Calculated properties

With HSE06, we obtain for orthorhombic Li$_4$AgO$_3$ in Pmmm, No. 47 an atomic volume of 9.8 Å³ per atom.
With r²SCAN, we obtain for tetragonal Mn$_2$AgZn$_9$ in P4/mmm, No. 123 a largest sphere-integrated spin magnetic moment of 3.58 μB.
With r²SCAN, we obtain for ScZrInAl in P4mm an ε$_2$^inter(0.5 eV) of 46, an ε$_2$^inter(0.75 eV) of 37, an ε$_2$^inter(1 eV) of 25, an ε$_2$^inter(1.25 eV) of 27, an ε$_2$^inter(1.5 eV) of 20 and an ε$_2$^inter(2 eV) of 16.
With r²SCAN, we obtain for hexagonal Zr$_4$C$_2$BiP in P$\bar{6}$m2, No. 187 a computed E$_g$ of 0.00 eV.
With r²SCAN, we obtain for Cs3In3(PO4)4 in C2/c a m$_e$* (DOS) of 0.51 mₑ, a CB effective density of states at 300 K of 9.1e+18 cm^-3, a splitting between the lowest and second-lowest conduction bands of 1.23 eV, a density-of-states mass m$_d$* for holes of 19 mₑ, an effective DOS N$_v$ (T = 300 K) of 2.1e+21 cm^-3 and an energy separation ΔE to the next valence band of 0.00 eV.
Calculations on monoclinic Sr$_3$PbCu$_2$O$_6$ in C2, No. 5 with MACE-MPA-0 (machine-learned potential) (remark: doubtful: the cell and its end members may not have kept one structure) yield a mixing energy relative to Sr$_2$CuO$_3$ and Pb$_2$CuO$_3$ in the Immm structure of -4.764 meV per atom.
Calculations on the $\mathrm{Va_{O}}$ defect in InVO$_4$-V (site 4g at 0.29 0.4 0.04) with r²SCAN with HSE06 band edges (remark: further charges may be stable) yield a ZPL (h⁺ capture at q = +1) of 2.42 eV, a lattice reorganization energy λ (h⁺ capture, initial q = +1) of 0.68 eV, an average phonon energy for hole capture in charge state +1 of 77 meV, a lower bound on the HR factor for hole capture at charge +1 of 8.8, a classical barrier for nonradiative hole capture in charge state +1 of 1.12 eV and a peak photon energy emitted if hole capture by the +1 charge state is radiative of 1.75 eV.
With r²SCAN, we obtain for orthorhombic Ta$_5$B$_2$P in Fmmm, No. 69 a cell parameter a of 8.722 angstrom, a b-axis lattice constant of 8.723 angstrom and a c lattice constant of 11.47 angstrom.
With r²SCAN + spin-orbit coupling, we obtain for hole-type charge carriers in 2H-CuAlO$_2$ in P6$_3$/mmc, No. 194 a maximum S²σ/τ at 300 K of 64 ×10¹⁰ W/(m K² s), a maximum S²σ/τ at 600 K of 91 ×10¹⁰ W/(m K² s) and a maximum S²σ/τ at 900 K of 100 ×10¹⁰ W/(m K² s).
Calculations on the (100) surface plane of tetragonal BaSrBiF$_2$ in I4mm, No. 107 (8.2 Å film) with HSE06 (remark: doubtful: it includes the strain energy of another functional's geometry) yield a surface energy per unit area of 0.57 J/m^2.
With r²SCAN+rVV10, we obtain for Cs3La2AcSe6 in C2/m an E$_{hull}$ of 2 meV per atom, a cohesive energy E$_c$ of 4.67 eV atom⁻¹, a D$_{calc}$ of 5.21 g/cm3 and a formation energy with SOC of -2.096 eV atom⁻¹.
Calculations on orthorhombic La$_2$Ni$_4$Al$_5$ in Fmmm, No. 69 with r²SCAN yield an elastic stiffness C44 of 70.1 GPa, an elastic stiffness C55 of 66.0 GPa and an elastic stiffness C66 of 51.2 GPa.
Calculations on the $\mathrm{Vac_{Se}}$ defect in trigonal ordered MgTe$_{0.8}$Se$_{0.2}$ in P3m1, No. 156 (site 1b at 1/3 2/3 0.02) with HSE06 yield a transition level ε(+2/0) measured from the VBM of 1.71 eV and a transition level ε(+2/0) measured down from the CBM of 1.00 eV.
With r²SCAN, we obtain for Ni2RhGa in I-4m2 a magnetic moment per atom of 0.40 Bohr magnetons per atom.
Calculations on tetragonal ordered AgIn$_{0.5}$Al$_{0.5}$Se$_2$ in I$\bar{4}$, No. 82 with r²SCAN+rVV10 and r²SCAN yield an electron Fröhlich parameter α$_e$ of 0.326, an electron polaron binding energy of 8.5 meV, an effective mass of the electron polaron of 0.13 mₑ, a Frohlich coupling strength for holes of 0.784, a polaron binding energy for holes of 20 meV and an effective longitudinal optical phonon frequency of 26 meV.
Calculations on Y2C in Cmcm with r²SCAN yield a magnetic moment per atom of 0.05 Bohr magnetons per atom.
With r²SCAN, we obtain for triclinic CaS$_2$O$_7$ in P$\bar{1}$, No. 2 a highest polar longitudinal optical phonon frequency of 1357 cm-1.
Calculations on La3MnAlS7 in No. 173 (spins ferromagnetic) with PBEsol yield an atomic volume of 22.0 Å³ per atom.
Calculations on hexagonal Cs$_2$Pt in P6$_3$/mmc, No. 194 with HSE06+D3 yield a computed lowest direct bandgap of 2.31 eV, a D$_{calc}$ of 6.14 g/cm3 and a formation energy with respect to competing phases of 229 meV per atom.
With r²SCAN, we obtain for tetragonal CaCrRuP$_2$ in I$\bar{4}$m2, No. 119 a magnetic moment at the Cr site of 2.48 μB and a magnetic moment at the P site of -0.07 μB.
Calculations on theta-Ni2Si in P63/mmc with r²SCAN yield an upshift of the highest-wavenumber Raman line at 1% compressive linear strain of 19.9 cm-1.
Calculations on amorphous Sb27Ge7Te66 with r²SCAN+rVV10 (remark: a learned potential made the glass) yield a material density of 5.78 g/cm3.
With r²SCAN shifted to the HSE06 gap, we obtain for monoclinic Ag$_2$ZrSe$_2$S in C2/m, No. 12 a computed excess of the optical onset over the energy gap of 0.28 eV, an absorption threshold for vertical transitions at α = 10 μm⁻¹ of 2.25 eV, a direct absorption coefficient at 589 nm of 5.2 per μm and a photovoltaic efficiency limit of a 0.5 μm film from direct optical transitions of 24.8 %.
With r²SCAN+rVV10, we obtain for monoclinic K$_2$ZrI$_4$Cl$_2$ in C2/m, No. 12 an EFG tensor eigenvalue V$_{zz}$ for Cl of 3.83 ×10²¹ V/m², an asymmetry parameter of the electric field gradient at Cl of 0.01, an absolute value of eQV_zz/h at the chlorine nucleus of 7.57 MHz and a highest nuclear quadrupole resonance frequency of chlorine of 3.79 MHz.
With r²SCAN, we obtain for Mg3TeO6 in R-3 a formation enthalpy of -2.37 eV atom⁻¹.
With r²SCAN+rVV10, we obtain for melt-quenched amorphous Ge$_{0.36}$Se$_{0.35}$As$_{0.29}$ (remark: a learned potential made the glass) a material density of 4.768 g/cm3, a Young's modulus of elasticity of 31.234 GPa, a mean coordination of 3.007, an avg. bond length of 2.458 angstrom and an energy of formation of -0.049 eV atom⁻¹.
With SevenNet-l3i5 (machine-learned potential), we obtain for tetragonal ordered Na$_{0.5}$Li$_{0.5}$BaNb$_2$O$_6$ in I4/mmm, No. 139 a formation enthalpy of -2.57 eV atom⁻¹.
With r²SCAN, we obtain for Mg8Pt2Sn in C2/m an elastic stiffness C46 of 0.0 GPa.
With r²SCAN+rVV10, we obtain for monoclinic SnNbI$_6$ in C2/m, No. 12 a largest sphere-integrated spin magnetic moment of 0.84 μB.
Calculations on orthorhombic ordered Si$_{0.5}$Ge$_{0.5}$S$_2$ in P222$_1$, No. 17 with r²SCAN yield an atomic volume of 23.2 Å³ per atom.
Calculations on monoclinic Na$_2$Cr$_2$PuS$_6$ in C2/m, No. 12 with r²SCAN yield a size of the spin moment per chromium atom with spin-orbit interaction included of 2.77 μB, a size of the spin moment per plutonium atom with spin-orbit interaction included of 3.95 μB and a net spin moment μ$_S$ from a spin-orbit calculation of 9.84 μB per formula unit.
With r²SCAN+rVV10, we obtain for C12H22N4 in P-1 an average Bader volume per C atom of 7.7 Å^3, an average Bader volume per H atom of 6.2 Å^3 and an average Bader volume per N atom of 13.8 Å^3.